{"compound": "SrCa4Mg", "space_group": "P4/mmm", "method": "r2SCAN", "formation energy [eV/atom]": 0.0}
{"compound": "zirconium monotelluride (ZrTe)", "space_group": "R-3m", "method": "r2SCAN", "formation energy [eV/atom]": -0.9}
{"compound": "C14H15IO4S", "space_group": "P-1", "method": "r2SCAN+rVV10", "formation energy [eV/atom]": -0.2}
{"compound": "Cd2FeHgTe4", "space_group": "Pmm2", "method": "N12", "remark": "doubtful: it includes the strain energy of another functional's geometry", "formation energy [eV/atom]": -0.1}
{"compound": "CuAl3As2Se2", "space_group": "P-4m2", "method": "r2SCAN", "formation energy [eV/atom]": -0.7}
{"compound": "CaLa5Mg6", "space_group": "Cmmm", "method": "r2SCAN", "formation energy [eV/atom]": -0.1}
{"compound": "Rb2PuI4Br2", "space_group": "C2/m", "method": "r2SCAN+U", "formation energy [eV/atom]": -1.6}
{"compound": "C11H18O3S2", "space_group": "C2", "method": "r2SCAN+rVV10", "formation energy [eV/atom]": -0.2}
{"compound": "Sr3PtZn", "space_group": "P21/m", "method": "r2SCAN", "formation energy [eV/atom]": -0.5}
{"compound": "TaVN", "space_group": "P4/nmm", "method": "OFR2", "formation energy [eV/atom]": -1.0}
{"compound": "Ti3Pd4Zn4", "space_group": "Immm", "method": "r2SCAN", "formation energy [eV/atom]": -0.5}
{"compound": "HgInAsSe", "space_group": "R3m", "method": "r2SCAN", "formation energy [eV/atom]": -0.3}
{"compound": "In2GaBP3Sb", "space_group": "Amm2", "method": "r2SCAN+SOC", "formation energy [eV/atom]": -0.1}
{"compound": "Co3Pa(BO3)4", "space_group": "C2", "method": "r2SCAN+U", "formation energy [eV/atom]": -2.4}
{"compound": "NbCoP", "space_group": "P21/m", "method": "r2SCAN", "formation energy [eV/atom]": -0.8}
{"compound": "Ca5Zn4", "space_group": "P21/c", "method": "r2SCAN", "formation energy [eV/atom]": -0.2}
{"compound": "Ni2Cu5Zn5", "space_group": "C2/m", "method": "r2SCAN", "formation energy [eV/atom]": -0.1}
{"compound": "Ga2Sn2S5", "space_group": "Pna21", "method": "HSE06", "formation energy [eV/atom]": -0.7}
{"compound": "beta-MgPd3", "space_group": "Pm-3m", "method": "r2SCAN", "formation energy [eV/atom]": -0.5}
{"compound": "Ti2CoZn", "space_group": "P4/mmm", "method": "vdW-DF", "remark": "doubtful: it includes the strain energy of another functional's geometry", "formation energy [eV/atom]": -0.3}
{"compound": "Ni2Be3Si", "space_group": "P-3m1", "method": "r2SCAN", "formation energy [eV/atom]": -0.3}
{"compound": "RhCu7", "space_group": "P-6m2", "method": "PET-OMat-S (machine-learned potential)", "formation energy [eV/atom]": 0.2}
{"compound": "Sr2Ca5Sn3N2", "space_group": "Cmmm", "method": "r2SCAN", "formation energy [eV/atom]": -0.9}
{"compound": "Pd5Ag4Zn", "space_group": "P4/mmm", "method": "r2SCAN", "formation energy [eV/atom]": -0.2}
{"compound": "Ti6RhPt5", "space_group": "C2/m", "method": "r2SCAN", "formation energy [eV/atom]": -1.0}
{"compound": "CaMnPH", "space_group": "P63mc", "method": "r2SCAN", "remark": "not the ground state; doubtful: it relaxed to a cell whose proportions differ from the given one's by over 8%", "formation energy [eV/atom]": -0.8}
{"compound": "AgCoS2", "space_group": "I-42d", "method": "r2SCAN", "formation energy [eV/atom]": -0.3}
{"compound": "Fe2S3N", "space_group": "C2/m", "system": "C2/m-type order, 50% pairs of dissimilar atoms", "method": "PBEsol", "formation energy [eV/atom]": -0.4}
{"compound": "Fr9Bi2Sb", "space_group": "Immm", "method": "r2SCAN+SOC", "remark": "doubtful: it includes the strain energy of another functional's geometry", "formation energy [eV/atom]": -0.4}
{"compound": "C10H16I2N2O2", "space_group": "P21/c", "method": "r2SCAN+rVV10", "formation energy [eV/atom]": -0.3}
{"compound": "W2RhC", "space_group": "P63/mmc", "method": "AM05", "remark": "doubtful: it includes the strain energy of another functional's geometry", "formation energy [eV/atom]": 0.0}
{"compound": "Ti4MoN5", "space_group": "I4/mmm", "method": "MACE-MPA-0 (machine-learned potential)", "formation energy [eV/atom]": -1.5}